DFT results

formula & symmetry & theory & result \\
\hline
Mo₅Ta & Cmmm, orthorhombic & vdW-DF3-opt2 & unit cell volume 190.2 Å³; number of atoms in the cell 12; volume per atom 15.85 Å³ \\
CsSbF₄ (cesium tetrafluoroantimonate(III)) & C2, monoclinic & r2SCAN+D3(BJ)-ATM & unit cell volume (12 atoms) 258.6 Å³ \\